Computed values

| crystal | space group | case | functional | remark | result |
|---|---|---|---|---|---|
| C4H7N3O2 | P21/c | - | r2SCAN+rVV10 | - | mean net atomic charge of C from Bader analysis 0.89 e; mean net atomic charge of H from Bader analysis 0.43 e; mean net atomic charge of O from Bader analysis -1.27 e; mean net atomic charge of N from Bader analysis -1.34 e |
| CoNi2Cu | P4/mmm | - | DFT (r2SCAN) | - | Im ε_inter at ħω = 3 eV 13; Im ε_inter at ħω = 5 eV 4.4 |
| Pm-3m SrMg (110) deposited on F-43m ZnTe (110) | - | - | r2SCAN+rVV10 | - | shortest interfacial contact distance 2.89 Å; interface dipole potential -1.47 eV |
| BaPd3Ni2 | P6/mmm | - | hybrid DFT (HSE06) | - | average volume per atom 17.7 Å3/atom |
| Sn3Te2Se | Immm | - | r2SCAN+rVV10 | - | Vzz(Te) -2.31 ×10²¹ V/m²; asymmetry parameter of the electric field gradient at Te 0.46; Vzz(Se) 3.42 ×10²¹ V/m² |
| Ba4N2BrI | R-3m | - | PET-MAD-S 1.6 (machine-learned potential) | - | average volume per atom 30.5 Å3/atom |
| ordered CdTe0.8S0.2 | R3m | - | r2SCAN+rVV10 and r2SCAN | signs depend on the cell's orientation | piezoelectric stress constant (e15) 0.06 C m⁻²; piezoelectric stress constant (e22) 0.07 C m⁻²; piezoelectric stress constant (e31) 0.03 C m⁻²; piezoelectric stress constant (e33) -0.20 C m⁻² |
| Pm(SO4)F | Pnma | - | r2SCAN shifted to the HSE06 gap | 4f levels left out | direct-transition absorption onset at α = 1 × 10⁴ cm⁻¹ 7.88 eV; theoretical absorption onset energy minus bandgap 0.05 eV; direct-transition absorption onset at α = 10 × 10⁴ cm⁻¹ 8.12 eV; direct-transition absorption coefficient α(589 nm) 0.00 per μm; ideal solar cell efficiency for a 0.5 μm thick absorber with direct absorption only 0.0 % |
| Ca2TiO4 | P2_1/c | - | DFT (r2SCAN) | - | Vzz(Ti) 4.03 ×10²¹ V/m²; asymmetry parameter of the electric field gradient at Ti 0.32; Ti quadrupolar coupling magnitude 24.1 MHz; position of the highest-frequency peak in the titanium NQR spectrum 5.11 MHz |
| Nb2FePtSn2 | I-42d | - | DFT (r2SCAN) | - | wavenumber of the highest-lying longitudinal polar phonon 312 cm⁻¹ |
| BiMgIrO6 | P-31c | 193Ir Mössbauer spectrum | DFT (r2SCAN) | - | Ir isomer shift δ (vs. Ir metal) 0.59 mm/s |
| Sc6IrAs2 | P-62m | - | DFT (r2SCAN) | - | logarithmic volume derivative of the magnetic moment 0.25; K 92.1 GPa |
| Ti5Fe4Pd | P4/mmm | - | DFT (r2SCAN) | - | first-neighbor distance r(Ti–Fe) 2.54 Å; first-neighbor distance r(Ti–Pd) 2.76 Å |
| Tm2O2S | P-3m1 | - | hybrid DFT (HSE06) | - | net spin moment 0.80 μ_B/atom |
| Tl3TbEr2Se6 | C2/m | - | r2SCAN+rVV10 | 4f levels left out | energy above the convex hull 0.0 meV per atom; calculated density 7.77 g/cm³; ΔEf with SOC -1.569 eV atom⁻¹ |
| NiGa2SnO6 | R3 | - | r2SCAN+U | - | Sn 5s PDOS per atom integrated over occupied states 0.6; band center ε_5s − E_VBM of occupied Sn states -6.57 eV; Sn 5p PDOS per atom integrated over occupied states 0.9; band center ε_5p − E_VBM of occupied Sn states -4.08 eV; O 2p PDOS per atom integrated over occupied states 5.0; band center ε_2p − E_VBM of occupied O states -2.75 eV |
| Sr3Mg5Zn6 | Immm | - | DFT (r2SCAN) | - | bulk modulus B 38 GPa |
| silver(I) tellurite | P2_1/c | vacancy on the Ag sublattice (V_Ag), reduced coordinates (0.26, 0.75, 0.89), position 4e | r2SCAN with HSE06 band edges | further charges may be stable | (0/-) defect level above the top of the valence band 0.61 eV; (0/-) defect level below the bottom of the conduction band 2.50 eV |
| MgFeF6 | P-1 | evaluated at temperature T = 300 K | r2SCAN+U | - | κ_lat (a axis) 4.4 W/mK; lattice thermal conductivity along the b axis 3.8 W/mK; κ_lat (c axis) 5.4 W/mK |
| La8CuZn2 | C2/m | - | DFT (r2SCAN) | - | Im ε_inter at ħω = 0.5 eV 102; Im ε_inter at ħω = 0.75 eV 65; Im ε_inter at ħω = 1 eV 52; Im ε_inter at ħω = 1.25 eV 44; Im ε_inter at ħω = 1.5 eV 37; Im ε_inter at ħω = 2 eV 23 |
| Ac2Lu2Te5S | Cm | -0.8% (010) biaxial strain | DFT (PBEsol) | without LO-TO splitting | highest optical phonon frequency at Γ 215 cm⁻¹ |
| P2_1/m TiS3 (001) deposited on F-43m CuBr (110) | - | - | r2SCAN+rVV10 | - | work of separation W_sep 0.20 J/m2; shortest interfacial contact distance 2.19 Å; interface dipole potential 0.04 eV |
| fluorite-type calcium difluoride | - | vacancy-assisted diffusion of substitutional Zn on Ca sites, q = -2 | DFT (r2SCAN) | this method missed its lab check | ΔEm for three-dimensional migration 1.71 eV |
| Sr4MoO6 | C2/c | - | r2SCAN+U | - | vibrational Helmholtz free energy at 50 K 50 meV per atom; vibrational Helmholtz free energy at 100 K 48 meV per atom; vibrational Helmholtz free energy at 200 K 35 meV per atom; vibrational Helmholtz free energy at 298 K 14 meV per atom; vibrational Helmholtz free energy at 600 K -91 meV per atom; vibrational Helmholtz free energy at 1000 K -287 meV per atom |